According to r²SCAN, IrZnCu2O6 (space group #146) has an energy above hull (E_hull) of 80 meV atom⁻¹, a cohesive energy E_c of 4.21 eV/atom, a DOS at E_F of 0.13 per eV per atom, a bare Sommerfeld coefficient of 3.1 mJ/(mol K²), a density ρ of 7.88 g/cm^3 and a formation energy E_f calculated with spin–orbit coupling (SOC) of -0.877 eV/atom.
According to r²SCAN+rVV10, BaCaGa3 (space group Cmcm) has an energy above hull (E_hull) of 50 meV atom⁻¹, a cohesive energy E_c of 3.22 eV/atom, a DOS at E_F of 0.59 per eV per atom, a bare Sommerfeld coefficient of 6.95 mJ/(mol K²) and a density ρ of 4.64 g/cm^3.